With r2SCAN+rVV10, we obtain for P63/mmc Ru(0001) covered by P4132 Mo3Al2C(100) a work of separation (WoS) of 4.59 J m-2, a minimum distance across the interface d_min of 2.06 angstrom and a contact potential difference Φ(film) − Φ(substrate) of -0.815 eV.
Calculations on P-421m AgYTe2(001) covered by Pnna GeAsSe(001) with r2SCAN+rVV10 yield a work of separation (WoS) of 0.30 J m-2, a minimum distance across the interface d_min of 3.23 angstrom and an interfacial dipole of -0.16 eV.